First-principles data

| Formula | Space group | Theory | Result |
|---|---|---|---|
| AlHg<sub>2</sub>CuSe<sub>4</sub> | I-4 | r2SCAN+rVV10 | V<sub>zz</sub>(Cu) -0.56 ×10²¹ V/m²; EFG asymmetry (Cu) 0.00; magnitude of C<sub>Q</sub>(Cu) 2.96 MHz; highest pure quadrupole resonance frequency of copper 1.48 MHz; V<sub>zz</sub>(Al) -0.26 ×10²¹ V/m²; EFG asymmetry (Al) 0.00 |
| Zn<sub>9</sub>Ni<sub>2</sub>Ca | P6/mmm | DFT-r2SCAN | ρλ product along the least favorable axis 15.0 ×10⁻¹⁶ Ω m² |